Calculated properties

Calculations on a neutral vacancy on the rubidium sublattice in Rb<sub>2</sub>TiF<sub>6</sub> (P6<sub>3</sub>mc) (2b position, (x, y, z) = (1/3, 2/3, 0.23), Rb-rich chemical potential) with r2SCAN meta-GGA yield a defect formation energy (no ionic relaxation) of 8.05 eV and a change in total magnetic moment of 1 μB.

With r2SCAN meta-GGA, we obtain for BaMg<sub>3</sub>Ga<sub>2</sub> (C2/m) an optical dielectric constant (real part, 633 nm) of -1.9 and an imaginary part of the dielectric function at 633 nm of 21.

With r2SCAN meta-GGA, we obtain for C40 CrSi<sub>2</sub> (-3% equibiaxial strain in (0001), other strain components zero) a lowest zone-center optical phonon frequency (negative if imaginary) of 216.4 cm⁻¹.

Calculations on MgGeAs2 (I-42d) with r2SCAN meta-GGA yield a shear modulus of 29 GPa and a Young modulus of 76 GPa.

Calculations on the (210) surface of SrGa2As2 (P2/m) with r2SCAN meta-GGA (remark: on (210), C next to Ga, H to As and Ga) yield an energy barrier for CH<sub>4</sub> dissociation from the molecularly adsorbed state (r²SCAN) of 1.94 eV, a r2SCAN E<sub>act</sub> for surface dissociation of CH<sub>4</sub> (gas-phase initial state) of 1.768 eV and a CH<sub>4</sub> dissociation TS energy (r2SCAN) of 1.77 eV.

Calculations on MgB<sub>9</sub>N (R-3m) with r2SCAN meta-GGA yield a shear modulus of 179 GPa and a Young modulus of 421 GPa.

Calculations on MgZrNiPt (F-43m) with r2SCAN meta-GGA (remark: metallic, and in good metals electrons carry most of the heat) yield a Pugh's ratio B/G of 3.01, a speed of sound (longitudinal) of 4.72 km s⁻¹, a speed of sound (transverse waves) of 2.26 km s⁻¹, a Debye sound velocity v<sub>D</sub> of 2.55 km s⁻¹, a θ<sub>Debye</sub> of 299 K and a κ<sub>min</sub> of 0.80 W m⁻¹ K⁻¹.

With MS1, we obtain for a neutral Zn vacancy (site 4 of 5) in MgZn5S3Te3 (P3m1) (36-atom cell) (remark: doubtful) a total spin moment per cell of 0.379 μB and a largest on-site spin moment of 0.056 μB.

With r2SCAN meta-GGA, we obtain for Ca<sub>3</sub>Au<sub>3</sub>In (Pnma) a D(E<sub>F</sub>) with spin-orbit interaction of 0.43 per eV per atom.

With r2SCAN meta-GGA, we obtain for MoFeNi<sub>2</sub> (I4/mmm) an absorption cross section per unit volume of a small sphere in water from 400 to 700 nm of 7.4 μm²/μm³ and an absorption cross section per unit volume of a small sphere in water from 700 to 1350 nm of 3.6 μm²/μm³.

Calculations on a Ba<sub>2</sub>ZnN<sub>2</sub>(001)/Ca<sub>4</sub>P<sub>2</sub>O(001) stack with r²SCAN+rVV10 with HSE06 band edges yield a valence-band edge of the film above that of the substrate of -0.21 eV and a conduction-band edge of the film above that of the substrate of -1.06 eV.

Calculations on the 151Eu Mössbauer spectrum of SrEuMnSe3 (Cmcm) with r²SCAN+rVV10 yield a Eu IS vs. EuF<sub>3</sub> of -10.8 mm/s, a Mössbauer quadrupole coupling of europium of 6.95 mm/s, an EFG V<sub>zz</sub> (Eu) of 5.53 ×10²¹ V/m² and an EFG asymmetry parameter η at the Eu site of 0.35.

With HSE06 hybrid DFT, we obtain for a (001)-oriented monoclinic NaSbS<sub>2</sub> surface (NaSbS<sub>2</sub>-terminated, with NaSbS<sub>2</sub> beneath, from the bulk band edges) a surface EA of 3.41 eV.

With r2SCAN meta-GGA, we obtain for BaBi2Al4O12 (I4/m) an in-plane electron effective mass m*<sub>ab</sub> of 0.58 m₀ and an electron effective mass along c of 0.53 m₀.

Calculations on Ba<sub>2</sub>Mn(PO<sub>4</sub>)<sub>2</sub> (P2<sub>1</sub>/c) (temperature: 300 K) with r²SCAN+U yield a third-order force as a percentage of the second-order force for classical thermal displacements of 14.

Calculations on Cs<sub>2</sub>Zn<sub>3</sub>NpF<sub>12</sub> (R-3m) with r2SCAN meta-GGA yield a cell volume per atom of 17.4 Å³ per atom.